First-principles data

Crystal	Symmetry	Case	Method	Cleavage energy [J/m2]
Pt3 S3 Se7 V2	Cm	two-dimensional crystal, 1 layer	rVV10	0.47
Cl1 Sb1 Se1	P63mc	two-dimensional crystal, 3 layers	DFT-LDA	0.23
Br1 H3 O1	R3m	two-dimensional crystal, 2 layers	r2SCAN+rVV10	0.24
hafnium zirconium titanium sulfide Hf2ZrTiS8	Pm	two-dimensional crystal, 1 layer	rev-vdW-DF2	0.34